According to DFT-r2SCAN, MgZnGa3 in #11 has an optical reflectivity R at 450 nm of 82 %, an optical reflectivity R at 550 nm of 82 %, an optical reflectivity R at 633 nm of 82 % and an optical reflectivity R at 650 nm of 82 %.
According to DFT-r2SCAN, Y2PtCu in #11 has an optical reflectivity R at 450 nm of 41 %, an optical reflectivity R at 550 nm of 48 %, an optical reflectivity R at 633 nm of 56 % and an optical reflectivity R at 650 nm of 58 %.
According to DFT-r2SCAN, Zr5Si2As2 in #64 has an optical reflectivity R at 450 nm of 42 %, an optical reflectivity R at 550 nm of 43 %, an optical reflectivity R at 633 nm of 47 % and an optical reflectivity R at 650 nm of 48 %.
According to DFT-r2SCAN, Rh4IrPt3 in #12 has an optical reflectivity R at 450 nm of 76 %, an optical reflectivity R at 550 nm of 79 %, an optical reflectivity R at 633 nm of 81 % and an optical reflectivity R at 650 nm of 81 %.
At the DFT-r2SCAN level, Rh2ZnGa in #123 shows an optical reflectivity R at 450 nm of 50 %, an optical reflectivity R at 550 nm of 50 %, an optical reflectivity R at 633 nm of 49 % and an optical reflectivity R at 650 nm of 49 %.
At the DFT-r2SCAN level, Co2ZnGe in #225 shows an optical reflectivity R at 450 nm of 42 %, an optical reflectivity R at 550 nm of 50 %, an optical reflectivity R at 633 nm of 50 % and an optical reflectivity R at 650 nm of 50 %.
According to DFT-r2SCAN, NbB3 in #15 has an optical reflectivity R at 450 nm of 48 %, an optical reflectivity R at 550 nm of 55 %, an optical reflectivity R at 633 nm of 57 % and an optical reflectivity R at 650 nm of 57 %.
According to DFT-r2SCAN, Ca2CuAuN in P21/m has an optical reflectivity R at 450 nm of 40 %, an optical reflectivity R at 550 nm of 39 %, an optical reflectivity R at 633 nm of 34 % and an optical reflectivity R at 650 nm of 34 %.
According to r²SCAN+rVV10, Ba2Ag3InSb4 in #115 has an optical reflectivity R at 450 nm of 48 %, an optical reflectivity R at 550 nm of 44 %, an optical reflectivity R at 633 nm of 42 % and an optical reflectivity R at 650 nm of 42 %.
At the DFT-r2SCAN level, Mg4Sn in #74 shows an optical reflectivity R at 450 nm of 83 %, an optical reflectivity R at 550 nm of 82 %, an optical reflectivity R at 633 nm of 81 % and an optical reflectivity R at 650 nm of 81 %.
At the DFT-r2SCAN level, Y6Mg23Sb in #225 shows an optical reflectivity R at 450 nm of 68 %, an optical reflectivity R at 550 nm of 65 %, an optical reflectivity R at 633 nm of 64 % and an optical reflectivity R at 650 nm of 63 %.
According to DFT-r2SCAN, HfAg3Zn12 in #123 has an optical reflectivity R at 450 nm of 71 %, an optical reflectivity R at 550 nm of 70 %, an optical reflectivity R at 633 nm of 69 % and an optical reflectivity R at 650 nm of 71 %.
According to DFT-r2SCAN, CoPt3 in P4/mmm has an optical reflectivity R at 450 nm of 67 %, an optical reflectivity R at 550 nm of 71 %, an optical reflectivity R at 633 nm of 71 % and an optical reflectivity R at 650 nm of 72 %.
At the DFT-r2SCAN level, Ca2MgRh4Ga3 in P-4m2 shows an optical reflectivity R at 450 nm of 54 %, an optical reflectivity R at 550 nm of 59 %, an optical reflectivity R at 633 nm of 61 % and an optical reflectivity R at 650 nm of 61 %.
According to DFT-r2SCAN, BaPt2Sn in #62 has an optical reflectivity R at 450 nm of 49 %, an optical reflectivity R at 550 nm of 51 %, an optical reflectivity R at 633 nm of 55 % and an optical reflectivity R at 650 nm of 55 %.
At the DFT-r2SCAN level, Pt3AlSi5 in #15 shows an optical reflectivity R at 450 nm of 34 %, an optical reflectivity R at 550 nm of 34 %, an optical reflectivity R at 633 nm of 43 % and an optical reflectivity R at 650 nm of 45 %.
According to DFT-r2SCAN, LaRu2Zn2B in #123 has an optical reflectivity R at 450 nm of 47 %, an optical reflectivity R at 550 nm of 48 %, an optical reflectivity R at 633 nm of 47 % and an optical reflectivity R at 650 nm of 47 %.
At the DFT-r2SCAN level, Mg5In3 in Cmmm shows an optical reflectivity R at 450 nm of 84 %, an optical reflectivity R at 550 nm of 85 %, an optical reflectivity R at 633 nm of 84 % and an optical reflectivity R at 650 nm of 83 %.
At the DFT-r2SCAN level, Ti3Ag in #223 shows an optical reflectivity R at 450 nm of 49 %, an optical reflectivity R at 550 nm of 61 %, an optical reflectivity R at 633 nm of 69 % and an optical reflectivity R at 650 nm of 69 %.
At the DFT-r2SCAN level, IrPd2Al3 in #123 shows an optical reflectivity R at 450 nm of 31 %, an optical reflectivity R at 550 nm of 46 %, an optical reflectivity R at 633 nm of 54 % and an optical reflectivity R at 650 nm of 55 %.
According to DFT-r2SCAN, Sr3Cu3Zn8 in #71 has an optical reflectivity R at 450 nm of 56 %, an optical reflectivity R at 550 nm of 64 %, an optical reflectivity R at 633 nm of 65 % and an optical reflectivity R at 650 nm of 65 %.
At the DFT-r2SCAN level, HfCu2Ga3 in Cmmm shows an optical reflectivity R at 450 nm of 53 %, an optical reflectivity R at 550 nm of 55 %, an optical reflectivity R at 633 nm of 54 % and an optical reflectivity R at 650 nm of 53 %.
According to DFT-r2SCAN, Mg15Hf in P-6m2 has an optical reflectivity R at 450 nm of 81 %, an optical reflectivity R at 550 nm of 78 %, an optical reflectivity R at 633 nm of 81 % and an optical reflectivity R at 650 nm of 81 %.
At the DFT-r2SCAN level, Ca2Cu4AuAs3 in P-4m2 shows an optical reflectivity R at 450 nm of 39 %, an optical reflectivity R at 550 nm of 44 %, an optical reflectivity R at 633 nm of 51 % and an optical reflectivity R at 650 nm of 52 %.
At the DFT-r2SCAN level, PdAg4Au4 in #139 shows an optical reflectivity R at 450 nm of 50 %, an optical reflectivity R at 550 nm of 68 %, an optical reflectivity R at 633 nm of 70 % and an optical reflectivity R at 650 nm of 72 %.
At the DFT-r2SCAN level, MgHfZr6 in P4/mmm shows an optical reflectivity R at 450 nm of 54 %, an optical reflectivity R at 550 nm of 61 %, an optical reflectivity R at 633 nm of 65 % and an optical reflectivity R at 650 nm of 65 %.
According to DFT-r2SCAN, PdAg8Au3 in #10 has an optical reflectivity R at 450 nm of 54 %, an optical reflectivity R at 550 nm of 74 %, an optical reflectivity R at 633 nm of 81 % and an optical reflectivity R at 650 nm of 82 %.
At the DFT-r2SCAN level, ordered Mg0.5Zn0.5Rh3 in #12 shows an optical reflectivity R at 450 nm of 68 %, an optical reflectivity R at 550 nm of 68 %, an optical reflectivity R at 633 nm of 70 % and an optical reflectivity R at 650 nm of 70 %.
At the r²SCAN+rVV10 level, BaRuSnP in P4/nmm shows an optical reflectivity R at 450 nm of 42 %, an optical reflectivity R at 550 nm of 45 %, an optical reflectivity R at 633 nm of 53 % and an optical reflectivity R at 650 nm of 54 %.
At the DFT-r2SCAN level, ScTi2AlN in P4/mmm shows an optical reflectivity R at 450 nm of 56 %, an optical reflectivity R at 550 nm of 48 %, an optical reflectivity R at 633 nm of 49 % and an optical reflectivity R at 650 nm of 49 %.
According to DFT-r2SCAN, ScRuSn in I4/mmm has an optical reflectivity R at 450 nm of 51 %, an optical reflectivity R at 550 nm of 56 %, an optical reflectivity R at 633 nm of 50 % and an optical reflectivity R at 650 nm of 49 %.
According to r²SCAN+rVV10, YbCd2Sb2 in #164 has an optical reflectivity R at 450 nm of 48 %, an optical reflectivity R at 550 nm of 44 %, an optical reflectivity R at 633 nm of 39 % and an optical reflectivity R at 650 nm of 38 %.